{"compound": "Gd3Te4", "space_group": "I-43d", "system": "hydrogen in an interstitial position", "method": "r²SCAN", "excess volume of the cell with one added H atom over the pristine cell [Å^3]": -4.9, "change in total magnetization of the cell upon insertion of one H atom [μB]": 1.02}
{"compound": "La8Ag2Zn", "space_group": "C2/m", "method": "r²SCAN", "resistivity–mean free path product along the worst axis [×10⁻¹⁶ Ω m²]": 22.1}
{"compound": "CaCo2Ga2B", "space_group": "P4/mmm", "method": "r2SCAN + spin-orbit coupling", "orbital moment of Co for a-axis magnetisation [μB]": 0.020, "orbital moment of B for a-axis magnetisation [μB]": 0.001}
{"compound": "CaAgInF6", "space_group": "P42nm", "method": "r²SCAN", "average self-force constant of Ag [N/m]": 62, "average self-force constant of Ca [N/m]": 149, "average self-force constant of In [N/m]": 343, "average self-force constant of F [N/m]": 97}
{"compound": "Zr3Si4C7", "space_group": "R3m", "method": "SevenNet-0 (machine-learned potential)", "ΔEf [eV/atom]": -0.11}
{"compound": "MoC(10-10) [P-6m2] deposited on InP(110) [F-43m]", "method": "r2SCAN+rVV10", "minimum distance across the interface d_min [Å]": 1.82, "interface dipole potential [eV]": 1.12}
{"compound": "CoPt3", "space_group": "C2/m", "measured": "CoPt3 (Pm-3m): saturation magnetisation 0.377 T", "method": "r²SCAN", "saturation magnetization [T]": 0.60, "spin polarisation at the Fermi level [%]": -32}
{"compound": "lead niobate (PbNb2O6)", "space_group": "P-31m", "system": "(0001)-oriented surface", "method": "r²SCAN", "surface energy σ [J/m^2]": 0.27}
{"compound": "SrAl2O(BO3)2", "space_group": "R-3c", "system": "evaluated at temperature T = 300 K", "method": "r²SCAN", "isochoric heat capacity Cv [MJ/(m³ K)]": 1.84}
{"compound": "Pd2PtGe", "space_group": "P4/mmm", "method": "r²SCAN", "number of 4p electrons per germanium atom in filled states": 2.5, "centre of gravity of the occupied Ge 4p states with respect to the Fermi energy [eV]": -5.00}
{"compound": "Pb2ReO5", "space_group": "P2/c", "method": "r²SCAN", "electron m* (∥ a) [m_0]": 1.1, "conduction-band effective mass normal to the (001) plane [m_0]": 5.7, "effective electron mass in the b direction [m_0]": 7.5}
{"compound": "a-Zn0.8Si0.2O0.73N0.31/GaN", "method": "r2SCAN with hybrid band edges", "remark": "a learned potential made the glass; this method failed a lab check: barrier for electrons", "electron barrier height [eV]": 0.16}
{"compound": "VAsO4", "space_group": "P21/c", "system": "evaluated at temperature T = 300 K", "method": "r²SCAN", "percentage ratio of third-order to harmonic forces under classical thermal sampling": 16, "four-phonon share of heat-carrying phonon scattering in per cent": 34, "100 × κC/(κP + κC)": 41}
{"compound": "AuBS2", "space_group": "I-42d", "method": "r2SCAN+D3(BJ)", "CBM effective mass [m_0]": 0.24}
{"compound": "C11H12N2O9", "space_group": "P-1", "method": "r2SCAN+rVV10 shifted to the HSE06 gap", "direct absorption onset at α = 1 μm⁻¹ [eV]": 3.53, "calculated energy difference ΔE (absorption onset minus band gap) [eV]": 0.17, "direct absorption onset at α = 10 μm⁻¹ [eV]": 4.12, "direct absorption coefficient at 589 nm [per μm]": 0.00, "ideal solar cell efficiency for a 0.5 μm thick absorber with direct absorption only [%]": 1.3}
{"compound": "vanadium tetraphosphide (VP4)", "space_group": "C2/c", "system": "-0.8% biaxial strain parallel to (100)", "method": "HSE", "lowest q = 0 optical phonon frequency ν_opt (minus sign if imaginary) [cm^-1]": 120.8}